DFT results

We ran r2SCAN+rVV10 on non-crystalline B$_{2}$O$_{3}$/K$_{2}$O-doped SiO$_{2}$ (12.9 mol% B$_{2}$O$_{3}$ and 9.8 mol% K$_{2}$O) (remark: a learned potential made the glass) and found that its harmonic heat capacity at 500 K is 0.981 kJ/(kg K) and its harmonic heat capacity at 600 K is 1.05 kJ/(kg K).